Computed values

compound	symmetry	method	result
W3Re2B4C3	P3m1	DFT (r2SCAN)	V/N 10 Å³/atom
Sr3Bi4I2	I4/mmm	r²SCAN+rVV10	mass density 6.92 g/cm³; decomposition energy (negative if stable) 17 meV atom⁻¹; cohesive energy (E_coh) 3.22 eV/atom; electronic density of states at the Fermi level N(EF) 0.28 per eV per atom